First-principles data

compound & symmetry & case & method & remark & magnetic moment [μB per atom] \\
\hline
IrVO3 & Pm & - & r2SCAN+U & the magnetic order is undecided & 0.21 \\
Ni3AgN & Pm-3m & +3% biaxial strain parallel to (001), zero out-of-plane strain & DFT (LDA) & - & 0.00 \\
Li2MnNpO6 & P1 & - & r2SCAN+U & - & 0.40 \\
Sr2Rh2Fe & Immm & - & DFT (LDA) & not the ground state & 0.67 \\
NiAl2O4 (nickel aluminum oxide) & Cm & - & r2SCAN+U & - & 0.00 \\
Fe4Pd7Pt & P-1 & - & DFT (r2SCAN) & - & 1.30 \\
MnS2 & R-3m & - & r2SCAN+rVV10+SOC & - & 1.00 \\
MoCrFe & R-3m & - & DFT (r2SCAN) & - & 0.46 \\
EuPd2Si2 & I4/mmm & - & revPBE & in its own antiferromagnetic order & 0.00 \\
LuCoI & P-3m1 & - & r2SCAN+rVV10 & - & 0.37 \\
Li2VHO2 & P-3m1 & - & DFT (r2SCAN) & - & 0.00 \\
K2Cu3Ge5O14 & P-1 & - & DFT (r2SCAN) & - & 0.00 \\